{"compound": "LiPuCo2P2", "space_group": "P-3m1", "method": "r²SCAN", "magnitude of ms(Pu) with SOC [Bohr magnetons]": 4.40}
{"compound": "Mn4ZnC2As", "space_group": "P-6m2", "method": "r²SCAN", "maximum ρλ over the transport axes [×10⁻¹⁶ Ω m²]": 188}
{"compound": "LaPd15Bi4", "space_group": "P4/mmm", "method": "r²SCAN", "nearest-neighbour Pd–Pd distance [Å]": 2.86, "distance between the nearest palladium and bismuth atoms [Å]": 2.87, "distance between the nearest lanthanum and palladium atoms [Å]": 2.93}
{"compound": "Fe3Rh12Ga", "space_group": "P4/mmm", "method": "r²SCAN", "plasma energy [eV]": 4.18, "rms band velocity at the Fermi level [×10⁵ m/s]": 3.40, "ρλ [×10⁻¹⁶ Ω m²]": 10.8, "lowest plasma frequency ωp [eV]": 3.57, "ωp,max [eV]": 4.45, "ρ0λ along the best axis [×10⁻¹⁶ Ω m²]": 9.77}
{"compound": "RbKGa3", "space_group": "I4/mmm", "method": "r²SCAN", "hull distance [meV per atom]": 2, "E_coh per atom [eV per atom]": 2.24, "volumetric mass density [g/cm^3]": 3.89}
{"compound": "Co2MnTe6", "space_group": "C2/m", "method": "r²SCAN + SOC", "m_orb(Co) for M ∥ b [Bohr magnetons]": 0.014, "m_orb(Mn) for M ∥ b [Bohr magnetons]": 0.052}
{"compound": "MgCd4Se5", "space_group": "R3m", "system": "electrons", "method": "r²SCAN + SOC", "(S²σ/τ)_max at T = 300 K [×10¹⁰ W/(m K² s)]": 1.4, "(S²σ/τ)_max at T = 600 K [×10¹⁰ W/(m K² s)]": 3.8, "(S²σ/τ)_max at T = 900 K [×10¹⁰ W/(m K² s)]": 6.5}
{"compound": "BaTiN2", "space_group": "P4/nmm", "method": "GGA-PBEsol", "remark": "doubtful", "electron effective mass [m₀]": 0.22}
{"compound": "La3Ta2N5S2", "space_group": "I4/mmm", "method": "r²SCAN", "hull distance [meV per atom]": 0.0, "E_coh per atom [eV per atom]": 6.68, "volumetric mass density [g/cm^3]": 7.77, "formation energy E_f calculated with spin–orbit coupling (SOC) [eV per atom]": -1.880}
{"compound": "C28H18N4O8Zn2", "space_group": "P-1", "method": "r²SCAN+rVV10", "stiffness coefficient c11 [GPa]": 56.4, "stiffness coefficient c12 [GPa]": 21.4, "stiffness coefficient c13 [GPa]": 31.1, "stiffness coefficient c22 [GPa]": 24.8, "stiffness coefficient c23 [GPa]": 18.6, "stiffness coefficient c33 [GPa]": 26.3}
{"compound": "BaSr3ZnCd", "space_group": "Amm2", "method": "r²SCAN", "volumetric mass density [g/cm^3]": 3.938, "average nearest-neighbor distance [Å]": 3.449, "lattice parameter along the a axis [Å]": 5.764, "lattice constant b [Å]": 5.757, "unit cell dimension c [Å]": 14.69, "average distance between Ba and its 9 nearest neighbours [Å]": 3.808}
{"compound": "monoclinic gadolinium niobate", "system": "+2% isotropic strain within the (001) plane", "method": "r²SCAN", "atomic volume [Å³/atom]": 12.9}
{"compound": "cubic zinc indium sulfide", "space_group": "Fd-3m", "system": "S_i defect, at the allowed chemical potentials that minimize its formation energy", "method": "r²SCAN with HSE06 band edges", "remark": "further charges may be stable", "formation energy (charge +4, Fermi level at VBM) [eV]": -0.38, "formation energy (charge +3, Fermi level at VBM) [eV]": -0.17, "formation energy (charge +2, Fermi level at VBM) [eV]": 0.20, "formation energy (charge +1, Fermi level at VBM) [eV]": 1.07, "formation energy (charge 0, Fermi level at VBM) [eV]": 1.90, "formation energy (charge -1, Fermi level at VBM) [eV]": 4.86}
{"compound": "LaTe2 (lanthanum ditelluride)", "space_group": "Pma2", "method": "r²SCAN + SOC", "remark": "The undoped crystal's own electrons and holes change the coefficient by 10 μV/K or more up to 10²⁰ per cm³ at 300 K, up to 10²⁰ at 600 K and up to 10²⁰ at 900 K, and the second set's often at heavier doping and lower temperature too. Those values hang on the overlap, and on giving electrons and holes the same relaxation time. r2SCAN can close a real gap. HSE06 gives these bands no gap", "S_undoped(300 K) [μV K⁻¹]": 76, "S_undoped(600 K) [μV K⁻¹]": 75, "S_undoped(900 K) [μV K⁻¹]": 72}
{"compound": "(101) SrCu4Sn2 surface", "space_group": "I4/mcm", "method": "r²SCAN", "surface energy γ [J/m2]": 0.97}
{"compound": "LaCuW2O8", "space_group": "P-1", "method": "r²SCAN", "calculated minimum direct band gap [eV]": 1.74, "calculated SOC-corrected band gap [eV]": 1.55}
{"compound": "K(HF)(H2PO4)", "space_group": "P21/c", "system": "electrons", "method": "HSE06 + SOC", "S at carrier concentration 1e+18 cm⁻³ and T = 900 K [μV K⁻¹]": -554, "S at carrier concentration 1e+19 cm⁻³ and T = 900 K [μV K⁻¹]": -357, "S at carrier concentration 1e+20 cm⁻³ and T = 900 K [μV K⁻¹]": -172}
{"compound": "KScSeS", "space_group": "R3m", "system": "at 300 kelvin", "method": "r²SCAN", "a-axis lattice thermal conductivity of a single 100 nm grain [W/m-K]": 4.2, "intragrain lattice thermal conductivity along b for a grain size of 100 nm [W/m-K]": 4.2, "κL ∥ c (within one 100 nm grain) [W/m-K]": 2.0}
{"compound": "Sc3Cu4Ge4", "space_group": "Immm", "method": "r²SCAN, for the best-conducting or the mean polarisation", "remark": "above a zero of ε1 at 1.04 eV that is too damped to count", "energy of the first plasmon for the polarisation of highest conductivity or averaged over polarisations [eV]": 16.16}
{"compound": "ZnAlSb2", "space_group": "I-42d", "method": "r²SCAN+rVV10", "Fermi-level density of states [per eV per atom]": 0.59}
{"compound": "SrAu2(SO4)4", "space_group": "C2/m", "method": "r²SCAN", "hull distance [meV per atom]": 0.0, "E_coh per atom [eV per atom]": 4.23, "volumetric mass density [g/cm^3]": 4.09, "formation energy E_f calculated with spin–orbit coupling (SOC) [eV per atom]": -1.374}
{"compound": "Ta2TiCo9", "space_group": "P-3m1", "system": "+1.5% isotropic strain within the (0001) plane", "method": "GGA-PBEsol", "lowest zone-center optical phonon frequency (negative if imaginary) [cm^-1]": 100.6}
{"compound": "V2FePt", "space_group": "P4/mmm", "method": "r²SCAN", "avg. Im ε_inter for λ from 800 to 2500 nm": 53}
{"compound": "CaMnO(BO3)", "space_group": "Pnma", "method": "r²SCAN+U", "average manganese spin moment with its induced spin polarisation included [Bohr magnetons]": 4}